BaCd15O16 (Im-3m) by HSE06 hybrid DFT -> net magnetic moment 0.00 μB/atom
Li3CeBi2 (P-3m1), +1.5% biaxial strain in the (10-10) plane by r2SCAN meta-GGA -> net magnetic moment 0.17 μB/atom
Fe-Pd-Ag compound Fe2Pd6Ag, (001) slab, thickness ≈ 8 Å, indices referred to the ordered cell, Ni substituted for the outermost Fe by PBEsol+SOC -> net magnetic moment 0.40 μB/atom
Co-Pd-Pt compound Co3PdPt2 (P6_3/mcm) by r2SCAN meta-GGA -> net magnetic moment 1.16 μB/atom
Zr-Cu-Tl compound Zr3Cu2Tl2 (Cmmm) by r2SCAN meta-GGA (remark: the magnetic order is undecided) -> net magnetic moment 0.00 μB/atom
MgVI6 (R-3m) by r2SCAN+U+rVV10 -> net magnetic moment 0.00 μB/atom
Sr-Ca-La compound SrCaLa2 (R3m) by r2SCAN meta-GGA -> net magnetic moment 0.06 μB/atom
rubidium cerium plutonium sulfide (Rb2Ce2PuS6) (C2/m) by r2SCAN+rVV10 -> net magnetic moment 0.55 μB/atom
rubidium lithium iron iodide (RbLiFe2I8) (P-3) by r2SCAN+U+rVV10 -> net magnetic moment 0.00 μB/atom
Rh4Pd6CdSi5 (Pm) by r2SCAN meta-GGA -> net magnetic moment 0.00 μB/atom
weberite-type TaLa3O7 by r2SCAN+rVV10 -> net magnetic moment 0.00 μB/atom
scandium telluride (Sc5Te) (P4/mmm) by r2SCAN meta-GGA -> net magnetic moment 0.06 μB/atom
tungsten molybdenum oxide (WMo2O6) (P4_2/mnm) by r2SCAN meta-GGA -> net magnetic moment 0.00 μB/atom
barium silver vanadium telluride (BaAgVTe3) (P2_1/m), (100) surface plane, d_slab = 7.8 Å by HISS -> net magnetic moment 0.33 μB/atom
Ba-Pt-Au compound Ba5Pt2Au2 (Cmce) by r2SCAN meta-GGA -> net magnetic moment 0.00 μB/atom
indium oxide (In3O4) (Fd-3m) by r2SCAN meta-GGA -> net magnetic moment 0.00 μB/atom
RhGa15Bi8P8 (C2) by r2SCAN+rVV10 -> net magnetic moment 0.00 μB/atom
yttrium chromium molybdenum oxide (YCrMoO6) (P-31c) by r2SCAN+U -> net magnetic moment 0.33 μB/atom
tungsten molybdenum oxide (WMoO4) (I4_1md) by r2SCAN+U -> net magnetic moment 0.67 μB/atom
Mn-Pt-Ni compound MnPt4Ni3 (I4/mmm) by TASK (remark: doubtful) -> net magnetic moment 0.99 μB/atom
Li4Co3Sn3Sb2O16 (Cm) by r2SCAN+U -> net magnetic moment 0.00 μB/atom
nickel copper nitride (Ni3CuN) (Pm-3m) by r2SCAN meta-GGA -> net magnetic moment 0.20 μB/atom
Mn2NbV3O12 (C2/m) by r2SCAN+U -> net magnetic moment 0.56 μB/atom
Sr2SnGe3P6O24 (Cc) by r2SCANh -> net magnetic moment 0.00 μB/atom
V2MoAl (Ama2) by r2SCAN meta-GGA -> net magnetic moment 0.24 μB/atom
BaNiIr2 (R-3m) by r2SCAN meta-GGA -> net magnetic moment 0.00 μB/atom
barium gadolinium oxide (BaGd2O4) (Pnma) by r2SCAN meta-GGA -> net magnetic moment 0.00 μB/atom
Pd3Se2 (R32) by r2SCAN meta-GGA -> net magnetic moment 0.00 μB/atom
thulium(II) telluride (I4_1md) by r2SCAN meta-GGA (remark: 4f moments left out) -> net magnetic moment 0.00 μB/atom
sodium silver chromium bromide (NaAg2CrBr6) (R3) by r2SCAN+U+rVV10 -> net magnetic moment 0.30 μB/atom
Sr-Ag-Bi compound SrAg5Bi3 (Pnma) by r2SCAN meta-GGA -> net magnetic moment 0.00 μB/atom
Yb2CuB2O6 (C2/m) by r2SCAN meta-GGA -> net magnetic moment 0.09 μB/atom